* SrSn2P2 (R-3m): r²SCAN+rVV10 Sr-site Vzz -0.19 ×10²¹ V/m², ηQ(Sr) 0.00, absolute value of the nuclear quadrupole coupling constant of strontium 1.41 MHz, highest Sr NQR frequency 0.234 MHz, Sn-site Vzz -7.81 ×10²¹ V/m², ηQ(Sn) 0.00
* Ca9In4N (I4/m): DFT (r2SCAN) In-site Vzz 7.88 ×10²¹ V/m², ηQ(In) 0.36, absolute value of the nuclear quadrupole coupling constant of indium 147 MHz, highest In NQR frequency 24.3 MHz, N-site Vzz 2.54 ×10²¹ V/m², ηQ(N) 0.00